Simulation summary

Crystal & Space group & System & Theory & Remark & Result \\
\hline
Y$_3$(BO$_3$)S$_3$ & P$\bar{1}$, No. 2 & T/K = 600 & r2SCAN & - & phonon frequency below which 50% of the heat is carried for a grain size of 100 nm 66 cm-1; phonon frequency below which 90% of the heat is carried for a grain size of 100 nm 172 cm-1 \\
MnRuSi$_2$ & Pmma, No. 51 & - & r2SCAN & - & mean imaginary dielectric constant ε₂ due to interband transitions at wavelengths of 800 to 2500 nm 20 \\
BaPt$_2$O$_6$ & P$\bar{3}$1m, No. 162 & - & r2SCAN & may be too low, without LO-TO splitting & phonon cutoff frequency 654 cm-1 \\
La$_2$RhCu & Amm2, No. 38 & - & r2SCAN & - & partial DOS of La 5d states at E$_F$ per eV and La atom 0.84; partial DOS of La 4f states at E$_F$ per eV and La atom 0.080; partial DOS of Rh 4d states at E$_F$ per eV and Rh atom 0.22; partial DOS of Cu 3d states at E$_F$ per eV and Cu atom 0.059 \\
ScCuAg & P4/mmm, No. 123 & - & r2SCAN & - & interband contribution to ε$_2$ at 0.5 eV 15; interband contribution to ε$_2$ at 0.75 eV 12; interband contribution to ε$_2$ at 1 eV 16; interband contribution to ε$_2$ at 1.25 eV 21; interband contribution to ε$_2$ at 1.5 eV 15; interband contribution to ε$_2$ at 2 eV 16 \\
AgCu$_2$PSe$_4$ & I$\bar{4}$2m, No. 121 & magnesium atom occupying a copper lattice site, at the chemical potential limit most favorable to the defect & r2SCAN with HSE06 band edges & further charges may be stable & formation energy with the Fermi level at midgap 1.09 eV \\
Nb3GaN & Cmcm & - & r2SCAN & - & absolute value of the nuclear quadrupole coupling constant of nitrogen 0.817 MHz; highest pure quadrupole resonance frequency of nitrogen 0.758 MHz \\
MgAs$_2$O$_6$ & P$\bar{3}$1m, No. 162 & T/K = 300 & r2SCAN & - & median v$_g$ of heat-carrying phonons along the direction of lowest κ 2.6 km/s; median heat-carrier lifetime in the least thermally conductive direction 14 ps \\
cadmium germanium phosphide chalcopyrite & - & uniaxial [001] strain of -0.5% & optB88-vdW & - & softest optical mode frequency at q = 0 (negative if unstable) 59.89 cm-1 \\
molybdenum ditelluride & P$\bar{6}$m2, No. 187 & interstitial hydrogen & r2SCAN+rVV10 with HSE06 band edges & - & ZPL (h⁺ capture at q = 0) 0.99 eV; E$_{rel}$ (h⁺ capture at q = 0) 0.07 eV; emission peak energy for radiative hole capture in charge state 0 0.93 eV; emission FWHM at 300 K for hole capture in charge state 0 0.14 eV \\
Al$_2$Ge$_2$O$_7$ & C2/c, No. 15 & native germanium interstitial & r2SCAN with HSE06 band edges & further charges may be stable & E(4+/2+) - E$_{VBM}$ 1.46 eV; E$_{CBM}$ - E(4+/2+) 4.16 eV; E(2+/0) - E$_{VBM}$ 3.63 eV; E$_{CBM}$ - E(2+/0) 1.99 eV \\
Ti6C2N & P42/mnm & - & r2SCAN & - & closest Ti–N contact distance 2.08 angstrom; closest Ti–C contact distance 2.10 angstrom \\
atokite (Pd$_3$Sn) & - & - & LDA & - & softest optical mode frequency at q = 0 (negative if unstable) 114.3 cm-1 \\
(11$\bar{2}$0)-oriented SrAl$_2$Ge$_2$O$_8$ surface & P$\bar{3}$, No. 147 & thickness t = 8.0 Å & r2SCAN & - & surface electron affinity χ 3.7 eV \\
InSbS3 & Pnma & neutral In vacancy, In-rich & r2SCAN+rVV10 & - & defect formation energy (no ionic relaxation) 5.87 eV \\
AuCu$_2$GaS$_4$ & C2, No. 5 & - & PBEsol+DMFT & - & long-time d-shell moment in the paramagnet (maximum over sites) 0.021 Bohr magnetons; largest instantaneous d-electron local moment 0.428 Bohr magnetons; quasiparticle mass renormalization 1.007 \\
ordered Sr$_{0.5}$Ca$_{0.5}$PdAs & P$\bar{3}$m1, No. 164 & - & r2SCAN & - & cell volume per atom 23 Å³ per atom \\
ordered SrRuGe$_{0.5}$Si$_{0.5}$ & P4mm, No. 99 & - & r2SCAN & - & DOS at the Fermi level 0.26 per eV per atom \\
HoCu2Ge2 & I4/mmm & - & r2SCAN & - & intensity reflection coefficient at 450 nm 48 %; intensity reflection coefficient at 550 nm 47 %; intensity reflection coefficient at 633 nm 51 %; intensity reflection coefficient at 650 nm 53 % \\
Na$_2$CuP & Cmcm, No. 63 & free carriers (electrons) & HSE06 + SOC & - & thermopower at 300 K for a doping level of 1e+18 cm⁻³ -391 μV/K; thermopower at 300 K for a doping level of 1e+19 cm⁻³ -203 μV/K; thermopower at 300 K for a doping level of 1e+20 cm⁻³ -80 μV/K; thermopower at 300 K for a doping level of 1e+21 cm⁻³ -31 μV/K \\
RbNdSe$_2$ & R$\bar{3}$m, No. 166 & - & r2SCAN+rVV10 & - & rubidium 4p occupation number per atom 6.0; occupied Rb 4p band center relative to the valence band maximum -10.30 eV; neodymium 5d occupation number per atom 1.8; selenium 4p occupation number per atom 4.9; occupied Se 4p band center relative to the valence band maximum -1.33 eV \\
Rb$_4$LiSn$_8$TeI$_2$BrCl$_{16}$ & P1, No. 1 & - & HSEsol & - & theoretical band gap 2.9 eV \\
L21 Co$_2$FeAl (111)/trigonal La$_2$O$_2$S (0001) contact & - & - & r2SCAN+rVV10 with HSE06 band edges & this method failed a lab check: a barrier's change between two metals on one substrate & E$_c$ − E$_F$ at the interface 1.12 eV; E$_F$ − E$_v$ at the interface 2.97 eV \\
KSbO(OH)4 & P-1 & - & r2SCAN & - & ΔE$_{hull}$ 0.0 meV atom⁻¹; atomisation energy per atom 3.85 eV per atom; mass density 3.46 g/cc; DFT+SOC formation energy -1.394 eV per atom \\